First-principles data

ZrRuCo4 (F-43m, no. 216) | DFT-PBEsol | unit cell volume (Z = 4) 298.7 Å³ | volume per atom 12.44 Å³
RbHf3N4 (R3m, no. 160) | DFT-PBEsol | unit cell volume (hexagonal axes) 327.4 Å³ | number of atoms in the cell 24 | volume per atom 13.64 Å³
Ca2Cl3F (C2/m, no. 12) | r2SCAN+rVV10 | unit cell volume (24 atoms) 548.6 Å³ | volume per atom 22.86 Å³
AlB3N4 (Cm, no. 8) | vdW-DF-C09 | unit cell volume 136.7 Å³ | number of atoms in the cell 16
Tb2Ge2O7 (Fd-3m) | DFT-r2SCAN | unit cell volume 983.8 Å³ | number of atoms in the cell 88
InAlN2 (I-42d, no. 122) | DFT-PBE | unit cell volume (16 atoms) 208.8 Å³ | volume per atom 13.05 Å³
CSi3 (P3m1, no. 156) | r2SCAN+rVV10 | unit cell volume 176.0 Å³ | number of atoms in the cell 12
LaAgOSe (P4/nmm, no. 129) | SevenNet-l3i5 (machine-learned potential) | unit cell volume 163.2 Å³ | number of formula units Z 2 | volume per atom 20.41 Å³
CsKCd2Cl4Br2 (I4/mmm, no. 139) | DFT-PBEsol | unit cell volume (20 atoms) 586.5 Å³ | volume per atom 29.32 Å³
NiSn2 (Fm-3m, no. 225) | rSCAN | unit cell volume (Z = 4) 241.2 Å³
HfTaCN (P3m1, no. 156) | DFT-r2SCAN | unit cell volume (4 atoms) 45.53 Å³
Zr4TaAl3 (I4/mcm, no. 140) | DFT-PBEsol | unit cell volume (Z = 4) 617.6 Å³ | volume per atom 19.30 Å³
YCu2TlP2 (P-3m1, no. 164) | BEEF-vdW | unit cell volume (Z = 1) 122.7 Å³
Mn2Zn5Ga (Pbam, no. 55) | PET-OMat-S (machine-learned potential) | unit cell volume 220.8 Å³ | number of atoms in the cell 16
ZnTiO3 (C2/m) | DFT-PBE | unit cell volume (20 atoms) 233.6 Å³
ZrPtP2Cl2 (P2/m, no. 10) | DFT-r2SCAN | unit cell volume 124.8 Å³ | number of atoms in the cell 6
In2GaAs3 (P-3m1, no. 164) | DFT (LDA) | unit cell volume 127.3 Å³ | number of formula units Z 1
CaY2Au3 (P4/mmm) | SCAN+rVV10 | unit cell volume 135.6 Å³ | number of formula units Z 1 | volume per atom 22.60 Å³
C14H26PdO6 (P-1) | rVV10 | unit cell volume 403.4 Å³ | number of atoms in the cell 47
WMoSe4 (Pmmn, no. 59) | MACE-MPA-0+D3(BJ) (machine-learned potential) | unit cell volume (12 atoms) 247.5 Å³
Sc3Ir2Ag3 (P-62m, no. 189) | DFT-HSE06 | unit cell volume (8 atoms) 148.2 Å³ | volume per atom 18.53 Å³
Cd2SePo (I-42d) | r2SCAN-L | unit cell volume 539.6 Å³ | number of formula units Z 4
Ca4AsS2Cl (I4/mmm, no. 139) | WC | unit cell volume 378.1 Å³ | number of formula units Z 2
AlIn5P6 (P31m) | DFT-PBEsol | unit cell volume (12 atoms) 293.5 Å³
In2Tl2Al3Bi7 (R3m) | DFT-PBEsol | unit cell volume (hexagonal axes, Z = 3) 1511 Å³
Pt4S (P-421c, no. 114) | DFT-PBEsol | unit cell volume 149.1 Å³ | number of formula units Z 2
Ca2Y2O5 (C2/m, no. 12) | DFT-r2SCAN | unit cell volume 274.1 Å³ | number of formula units Z 2
two-layer pseudowollastonite (calcium metasilicate) | DFT-PBEsol | unit cell volume (60 atoms) 787.1 Å³
MgCdS2 (P4/mmm, no. 123) | DFT (LDA) | unit cell volume (4 atoms) 72.41 Å³
TaMo5Pt10 (Immm, no. 71) | DFT-r2SCAN | unit cell volume (Z = 2) 491.7 Å³
Ni6SiTe2 (I4mm, no. 107) | DFT-r2SCAN | unit cell volume (18 atoms) 253.8 Å³ | volume per atom 14.10 Å³
Mg2Ag2Ga2Se3S3 (P1, no. 1) | DFT-HSE06 | unit cell volume (12 atoms) 285.8 Å³